Formula, Space group, Functional, Result
tetragonal AgIn₅, P4/mmm, DFT-r2SCAN, volume of the conventional unit cell (6 atoms) 145.7 Å³
orthorhombic RhB₂, Pmmn, DFT-PBEsol, unit cell volume (6 atoms) 54.27 Å³
tetragonal PtAuAl₄, P4/mmm, LAK, unit cell volume 107.4 Å³; number of atoms in the cell 6; volume per atom 17.90 Å³
tetragonal Zn₃BeTe₄, I4̄2m, DFT-r2SCAN, unit cell volume 432.2 Å³; number of atoms in the cell 16
rhombohedral CoNiSi₄, R3̄m, DFT-r2SCAN, unit cell volume (hexagonal axes) 227.6 Å³; number of atoms in the cell 18
trigonal GaAlN₂, P3m1, DFT-r2SCAN, conventional cell volume 43.70 Å³; number of formula units Z 1
B19 WIr, -, DFT-HSE06, unit cell volume 58.86 Å³; number of atoms in the cell 4; volume per atom 14.72 Å³
monoclinic SnWO₅, C2, DFT-r2SCAN, conventional cell volume (Z = 4) 334.0 Å³; volume per atom 11.93 Å³
hexagonal CSi₃, P6̄m2, DFT-PBEsol, unit cell volume 115.7 Å³; number of atoms in the cell 8
maricite-type AgMnVO₄, -, r²SCAN+U, unit-cell volume 350.6 Å³; number of atoms in the cell 28
TiSiO4, Cmmm, r²SCAN+D3(BJ), volume of the conventional unit cell (Z = 2) 108.2 Å³
trigonal PdTeSe, P3m1, DFT-HSE06, volume of the unit cell 65.75 Å³; number of formula units Z 1
trigonal MoAlGe, P3₂12, DFT-r2SCAN, unit cell volume (9 atoms) 134.3 Å³
Ru2MnGe, Fm-3m, BEEF-vdW, conventional cell volume (16 atoms) 218.4 Å³; volume per atom 13.65 Å³
rhombohedral Cu₃ZnRe₆AsTe₃S₇, R3c, DFT-r2SCAN, "cell volume (hexagonal axes, 126 atoms) 2850 Å³"
orthorhombic TiAl₂, Pmmn, DFT-PBEsol, unit-cell volume (6 atoms) 97.56 Å³